First-principles data

At the r²SCAN+rVV10 level, a film of monoclinic HfO2 (10-1) on orthorhombic Ag3PS4 (110) shows a work of separation of 0.612 J m-2, a shortest distance across the interface of 2.28 angstrom and a potential step due to the interface dipole of -0.479 eV.
According to DD-RSH-CAM, a Sc-on-La antisite defect (Sc_La) in La2ScAlO6 (P21/c) has a (2+/0) transition level above the valence band of 1.57 eV, a (2+/0) transition level below the conduction band of 5.37 eV, a (0/1-) acceptor level above the valence band of 6.16 eV and a (0/1-) acceptor level below the conduction band of 0.78 eV.
According to r²SCAN+rVV10, Ag(PF6)2 (P-1) has a dE_g/dP of -36.0 meV/GPa, a calculated bandgap volume deformation potential α_V of 0.82 eV, a calculated dE_g^dir/d ln V of 0.95 eV, a volume dependence of the magnetic moment, ∂ln m/∂ln V of 0.03 and a bulk modulus B of 22.6 GPa.
At the r²SCAN+U level, Sr2Cu(SeO3)2Cl2 (P21/c) shows a ⟨V_Bader⟩(Sr) of 17.3 Å³, a ⟨V_Bader⟩(Cu) of 9.7 Å³, a ⟨V_Bader⟩(Se) of 15.1 Å³, a ⟨V_Bader⟩(Cl) of 27.5 Å³ and a ⟨V_Bader⟩(O) of 13.7 Å³.
At the r²SCAN level, Ca2WO5(001) (C2) (O-terminated, with Ca beneath) shows an E_surf of 0.68 J m-2.
According to r²SCAN, CaZn3Al (I4mm) has a volume-normalized absorption cross section of a small nanosphere in water (400–700 nm) of 21 μm²/μm³ and a volume-normalized absorption cross section of a small nanosphere in water (700–1350 nm) of 4.0 μm²/μm³.
At the r²SCAN+rVV10 level, Ba8As5Br (I-4) shows a valence-band separation E_v1 − E_v2 of 0.00 eV.
At the r²SCAN with HSE06 band edges level, a Br vacancy defect (Vac_Br) in Pb2(BO3)Br (P321) shows a zero-phonon line (ZPL) for hole capture at q = 0 of 3.41 eV, a relaxation energy for hole capture in charge state 0 of 0.44 eV, an average phonon energy ⟨ħω⟩ for hole trapping at a defect of charge 0 of 50 meV, a lower limit on the Huang–Rhys factor for hole capture by a center of charge 0 of 8.8, a classical activation energy for non-radiative capture of a hole by the defect with charge 0 of 4.97 eV and an emission maximum assuming radiative hole capture by a center of charge 0 of 2.97 eV.
At the r²SCAN level, V2W15In2 (P4/mmm) shows a largest local moment of 1.42 Bohr magnetons, a saturation magnetic polarisation J_s of 0.00 T, an abs(P(E_F)) of 0.00 % and a min(E_non-FM) − E_FM of -4 meV per magnetic atom.
According to r²SCAN, Hf4NiIr3 (I4/mmm) has a DOS at E_F of 0.74 per eV per atom.
According to r²SCAN, In6WO12 (R-3) (+1.2% [0001] uniaxial strain) has a conduction-band effective mass of 0.26 m_e.
According to r²SCAN + spin-orbit coupling, Ag2In2TeS3 (C2) (remark: The undoped crystal's own electrons and holes change the coefficient by 10 μV/K or more up to 10¹⁹ per cm³ at 900 K, and the second set's often at heavier doping and lower temperature too. Those values hang on the gap, and on giving electrons and holes the same relaxation time. r2SCAN usually makes a gap too narrow. HSE06 gives these bands a gap of 1.29 eV) has a Seebeck coefficient along the maximum-conductivity direction at zero doping and T = 600 K of -476 μV/K, a Seebeck coefficient along the maximum-conductivity direction at zero doping and T = 900 K of -351 μV/K, a zero-doping Seebeck coefficient at 600 K in the second most conductive principal direction of -520 μV/K, a zero-doping Seebeck coefficient at 900 K in the second most conductive principal direction of -360 μV/K, a Seebeck coefficient S of the undoped material at 600 K along the principal axis of lowest conductivity of -510 μV/K and a Seebeck coefficient S of the undoped material at 900 K along the principal axis of lowest conductivity of -352 μV/K.
At the r²SCAN+rVV10 level, BaCu2Si2N (I4/mmm) shows a mean atomic volume of 16.4 A^3/atom.
According to GGA-PBEsol, fergusonite lutetium niobate (C2/c) (+1.6% [100] uniaxial strain) has a lowest optical-branch frequency at the BZ center (negative for an imaginary mode) of 109.6 cm^-1, an average ε_∞ of 5.054 and a long-wavelength refractive index n_∞ averaged over polarisation directions of 2.248.
At the r²SCAN+rVV10 level, UHSeBr (R3m) shows an ab-plane effective electron mass of 1.7 m_e.
According to HSE06, a (11-20) film of CaNbB4 (about 8 Å thick, with Sr for the outermost Ca) has a workfunction of 3.07 eV.